At the r²SCAN+D3(BJ) level, rhombohedral tellurium trioxide (R-3c) (remark: without LO-TO splitting) shows a highest phonon wavenumber at q = 0 (without LO–TO splitting) of 853 cm⁻¹. According to DFT-PBEsol, orthorhombic Hf3Ni2Zn9 (Immm) has a heat of formation of -0.25 eV per atom. According to DFT-r2SCAN, monoclinic K2Tl(CO3)2 (C2/m) has a mean K Bader volume of 18.7 Å^3, a mean Tl Bader volume of 22.3 Å^3, a mean C Bader volume of 3.4 Å^3 and a mean O Bader volume of 15.7 Å^3. According to DFT (LDA), trigonal MgCdSSe (P3m1) (-1.5% biaxial strain in the (0001) plane, other dimensions held) has an E(ε) − E(0) of 4.866 meV atom⁻¹ and an average in-plane stress (tensile positive) of -2.108 GPa. At the DFT-r2SCAN level, SrCaMg2F8 (I-4) (remark: elastically unstable) shows a stiffness matrix element C11 of 116 GPa, a stiffness matrix element C12 of 65.1 GPa, a stiffness matrix element C13 of 40.3 GPa, a stiffness matrix element C33 of 105 GPa, a stiffness matrix element C44 of 19.1 GPa and a stiffness matrix element C66 of -9.3 GPa. According to r²SCAN+rVV10, melt-quenched amorphous Si-Mg-O (cation ratio Si:Mg = 95:5) (remark: a learned potential made the glass; this method failed its lab check; its conductivities tend to be low) has a kAF (T = 600 K) of 1.16 W/mK. According to DFT-r2SCAN, orthorhombic KZnAlF6 (Pnma) has a mh* (∥ a) of 1.8 m₀. At the DFT-r2SCAN level, Th6Mn23-type Y6Fe23 (Fm-3m) shows a heat of formation of -0.02 eV per atom.